r²SCAN gives cubic Os2HfSc (space group Fm-3m, No. 225) a theoretical density of 15.02 g/cm^3, a cohesive energy (E_coh) of 7.27 eV per atom and a total DOS at the Fermi energy of 0.58 per eV per atom.